Simulation summary

Task: estimate the r2SCAN+rVV10 result for ordered Hg0.5Cd0.5Te0.5S0.5 in R3m, rhombohedral.
Answer: DOS at the Fermi level 0.006 per eV per atom

Q: What does r²SCAN give for Pd8PtBi2 in Immm?
A: The DOS at the Fermi level is 0.67 per eV per atom.

Task: estimate the r²SCAN result for YAu11Ga in C2/m, monoclinic.
Answer: DOS at the Fermi level 0.32 per eV per atom

Task: estimate the r²SCAN result for Eu2Sn3O8 in C2/m, monoclinic.
Answer: DOS at the Fermi level 0.46 per eV per atom

Task: estimate the r²SCAN result for Mg2NiPt in Cmmm, orthorhombic.
Answer: DOS at the Fermi level 0.24 per eV per atom

Q: What does r²SCAN give for Sc2Co2Zn in C2/c, monoclinic?
A: The DOS at the Fermi level is 0.54 per eV per atom.

Task: estimate the r²SCAN result for Sc3Sn in Pm-3m, cubic.
Answer: DOS at the Fermi level 0.63 per eV per atom

Task: estimate the r²SCAN result for Y2Ni4AuAs3 in P-4m2, tetragonal.
Answer: DOS at the Fermi level 0.55 per eV per atom

Task: estimate the r²SCAN result for La2Ni4Ga3 in Cmce, orthorhombic.
Answer: DOS at the Fermi level 0.71 per eV per atom

Q: What does r²SCAN give for MoCo5 in P-62m, hexagonal?
A: The DOS at the Fermi level is 0.95 per eV per atom.

Task: estimate the r²SCAN result for TiRhSi in P2_1/m, monoclinic.
Answer: DOS at the Fermi level 0.59 per eV per atom

Task: estimate the r²SCAN result for HfVCo in Amm2, orthorhombic.
Answer: DOS at the Fermi level 0.82 per eV per atom

Q: What does r²SCAN give for NiRh3Ga in Cmcm, orthorhombic?
A: The DOS at the Fermi level is 0.97 per eV per atom.

Task: estimate the r²SCAN result for Ba4CuZn3 in Pmm2.
Answer: DOS at the Fermi level 1.03 per eV per atom

Task: estimate the r2SCAN+U+rVV10 result for LiV3I8 in R-3m, rhombohedral.
Answer: DOS at the Fermi level 0.49 per eV per atom

Task: estimate the r²SCAN result for DyAuPb in F-43m.
Answer: DOS at the Fermi level 0.031 per eV per atom

Q: What does r²SCAN give for Y2MnIr3P4 in P-4m2, tetragonal?
A: The DOS at the Fermi level is 0.32 per eV per atom.

Q: What does r²SCAN give for MgNi2In in P4/mmm, tetragonal?
A: The DOS at the Fermi level is 0.58 per eV per atom.

Q: What does r²SCAN give for WRh2Pd in Pmmn, orthorhombic?
A: The DOS at the Fermi level is 0.66 per eV per atom.

Task: estimate the r²SCAN result for SrAl8 in I4/mmm, tetragonal.
Answer: DOS at the Fermi level 0.37 per eV per atom

Q: What does r²SCAN give for elemental mercury (Hg) in P6/mmm, hexagonal?
A: The DOS at the Fermi level is 0.15 per eV per atom.

Task: estimate the r²SCAN result for Mn3CoAsP3 in Pm, monoclinic.
Answer: DOS at the Fermi level 0.25 per eV per atom

Q: What does r²SCAN give for Ta3AuC2 in P63/mmc?
A: The DOS at the Fermi level is 0.30 per eV per atom.

Task: estimate the r²SCAN result for Sc2RhAl in P4/mmm, tetragonal.
Answer: DOS at the Fermi level 0.53 per eV per atom